Computed values

With r²SCAN+rVV10, we obtain for PaGeTe (I4/mmm, No. 139) a unit-cell volume of 297.1 Å³ and a number of atoms in the cell of 12. Calculations on 1T-NbTe2 (P-3m1, No. 164) with PBEsol+D3(BJ)-ATM yield a volume of the conventional unit cell of 71.37 Å³ and a number of atoms in the cell of 3. Calculations on La3Sn (Pm-3m, No. 221) with PBE yield a volume of the unit cell (Z = 1) of 128.8 Å³. With r²SCAN, we obtain for MoCr4GaSi2 (I4/mcm, No. 140) a conventional cell volume (Z = 4) of 443.2 Å³. With PET-OMAD-S+D3(BJ) (machine-learned potential), we obtain for Ag2InGaSe2Te2 (C2, No. 5) a conventional cell volume (16 atoms) of 439.7 Å³. Calculations on Y3Cu2Pd2Ga4 (Cm, No. 8) with r²SCAN yield a conventional cell volume (22 atoms) of 405.2 Å³. With r²SCAN, we obtain for YAl2 (Fd-3m, No. 227) a volume of the conventional unit cell (24 atoms) of 484.8 Å³ and a volume per atom of 20.20 Å³. Calculations on MnGaN2 (I-42d) with r²SCAN yield a conventional cell volume of 183.4 Å³ and a number of formula units Z of 4. With r²SCAN, we obtain for K2HgZn2H6 (P-1, No. 2) a cell volume (Z = 1) of 207.2 Å³. With r²SCAN, we obtain for GaVO4 (P4_2/nmc, No. 137) a unit cell volume of 537.1 Å³ and a number of atoms in the cell of 48. Calculations on NiMgN2Cl2 (Amm2, No. 38) with rev-vdW-DF2 yield a cell volume of 188.4 Å³ and a number of formula units Z of 2. With PBE+D3, we obtain for BeZnGe2As2P2 (C2) a volume of the unit cell (Z = 2) of 323.4 Å³.